Calculated properties

LiAg₄ (space group #71) was studied in PBEsol, where its volume of the unit cell (Z = 2) equals 162.2 Å³ and its volume per atom equals 16.22 Å³.
Within HSE06, KLaHf₂O₆ (space group #11) is found to have a volume of the unit cell of 276.0 Å³ and a number of formula units Z of 2.
Within PET-OMat-S (machine-learned potential), CrRhPd₆ (space group #123) (remark: not the ground state) is found to have a volume of the unit cell of 118.6 Å³ and a number of atoms in the cell of 8.
NaZnPuO5 (space group C2/c) was studied in r2SCAN, where its volume of the unit cell (32 atoms) equals 454.7 Å³ and its volume per atom equals 14.21 Å³.
Within vdW-DF3-opt1, Cs₂LiYI₆ (space group #225) is found to have a volume of the unit cell of 1625 Å³ and a number of formula units Z of 4.
MgZrZn (space group #129) was studied in HSE06, where its volume of the unit cell (6 atoms) equals 119.1 Å³.
In₇P₃As₃Sb (space group #44) was studied in GFN1-xTB (tight binding), where its volume of the unit cell equals 788.5 Å³ and its number of atoms in the cell equals 28.
Within PBE0, Ba₂SmInSe₅ (space group #36) is found to have a volume of the unit cell of 1107 Å³ and a number of formula units Z of 4.
Within r2SCAN, ScRhGe₂ (space group #62) is found to have a volume of the unit cell of 265.3 Å³ and a number of formula units Z of 4.
ZnS2O7 (space group P-1) was studied in PBEsol, where its volume of the unit cell (20 atoms) equals 271.1 Å³.
silver indium sulfide (AgInS₂) (space group #140) was studied in PBEsol, where its volume of the unit cell (16 atoms) equals 318.9 Å³.
magnesium peroxide (MgO₂) (space group #71) was studied in PET-OMat-S (machine-learned potential), where its volume of the unit cell (Z = 2) equals 58.84 Å³.
Within r2SCAN+rVV10, BaAg₂SiTe₂Se₂ (space group #5) is found to have a volume of the unit cell (16 atoms) of 455.5 Å³.
Y2Cu3ZnAl4 (space group P-4m2) was studied in r2SCAN, where its volume of the unit cell equals 173.6 Å³, its number of atoms in the cell equals 10 and its volume per atom equals 17.36 Å³.
LiYbTe₂ (space group #166) was studied in HSE06, where its volume of the unit cell (hexagonal axes, Z = 3) equals 331.5 Å³.
Within PBEsol, LiCuBr₂ (space group #123) is found to have a volume of the unit cell of 75.33 Å³, a number of atoms in the cell of 4 and a volume per atom of 18.83 Å³.
Within LDA, TaNi₂Sn (space group #225) is found to have a volume of the unit cell (16 atoms) of 223.2 Å³.
cadmium chloride (CdCl₂) (space group #186) was studied in PET-MAD-S 1.6+D3(BJ) (machine-learned potential), where its volume of the unit cell equals 148.1 Å³ and its number of formula units Z equals 2.
YGa (space group #63) was studied in LDA, where its volume of the unit cell (8 atoms) equals 179.3 Å³.
PdAu₅ (space group #65) was studied in HISS, where its volume of the unit cell (Z = 2) equals 204.6 Å³ and its volume per atom equals 17.05 Å³.
Within r2SCAN+D4, WS₄ (space group #8) is found to have a volume of the unit cell of 627.0 Å³ and a number of formula units Z of 6.
Within r2SCAN, Ta3NbSn (space group P4/nmm) is found to have a volume of the unit cell of 188.7 Å³, a number of formula units Z of 2 and a volume per atom of 18.87 Å³.
Within r2SCAN, LiAl16Te8S16 (space group Cm) is found to have a volume of the unit cell (82 atoms) of 2081 Å³.
GdTaO4 (space group C2/c) was studied in r2SCAN, where its volume of the unit cell (48 atoms) equals 605.8 Å³.
Within r2SCAN, Cu2RuWO6 (space group P-1) is found to have a volume of the unit cell (Z = 4) of 484.4 Å³.
Within MACE-MPA-0 (machine-learned potential), Mg₂BeB₂O₆ (space group #34) is found to have a volume of the unit cell of 192.1 Å³ and a number of atoms in the cell of 22.
ordered GaSe₀.₂₅S₀.₇₅ (space group #65) was studied in PET-OMAD-S (machine-learned potential), where its volume of the unit cell equals 291.4 Å³, its number of atoms in the cell equals 16 and its volume per atom equals 18.21 Å³.
tavorite lithium vanadium fluorophosphate was studied in r2SCAN+U+rVV10, where its volume of the unit cell equals 172.0 Å³ and its number of atoms in the cell equals 16.
K2SnCl2I4 (space group C2/m) was studied in PBEsol, where its volume of the unit cell equals 650.6 Å³ and its number of atoms in the cell equals 18.
Within r2SCAN, CaTiF5 (space group C2/c) is found to have a volume of the unit cell (Z = 4) of 416.9 Å³.
Within optB88-vdW, TaRuCo₂ (space group #123) is found to have a volume of the unit cell of 51.79 Å³ and a number of formula units Z of 1.
Sr₂CePaO₆ (space group #14) was studied in r2SCAN, where its volume of the unit cell equals 327.2 Å³, its number of formula units Z equals 2 and its volume per atom equals 16.36 Å³.